1. MoV4S8 (space group Cm, #8): DFT-r2SCAN cell volume 445.9 Å³, number of formula units Z 2
2. HgLa3O2 (space group C2/m, #12): DFT-r2SCAN conventional cell volume (Z = 4) 662.2 Å³, volume per atom 27.59 Å³
3. ZrTi3O8 (space group C222): GFN1-xTB (tight binding) conventional cell volume (24 atoms) 259.9 Å³, volume per atom 10.83 Å³
4. Ni14Gd3Mg (space group R3m, #160): PBE+U volume of the unit cell (hexagonal axes, Z = 3) 751.7 Å³
5. Ca8BaAs5P (space group P1, #1): DFT-PBEsol cell volume (Z = 1) 430.5 Å³
6. full-Heusler TiRu2Si: PET-MAD (a learned potential that was trained on r²SCAN), at its own relaxed structure and not DFT's unit-cell volume (16 atoms) 211.8 Å³
7. LiMgGa4 (space group P-3m1): DFT-r2SCAN cell volume V (Z = 2) 215.0 Å³
8. Fe5Mn3 (space group R32, #155): MS-B86bl (remark: doubtful: it relaxed to a cell whose proportions differ from the given one's by over 8%) unit cell volume (hexagonal axes, 24 atoms) 270.2 Å³
9. MgLiN3O6 (space group R3m, #160): DFT-r2SCAN cell volume (hexagonal axes, Z = 3) 368.5 Å³
10. MgMn2F6 (space group R3): r²SCAN+U conventional cell volume (hexagonal axes, Z = 3) 364.2 Å³
11. Co2NiGa3 (space group P-3m1): DFT-r2SCAN unit-cell volume (Z = 1) 70.92 Å³
12. Ti2P2O12S (space group Cc, #9): DFT-r2SCAN unit cell volume (68 atoms) 914.6 Å³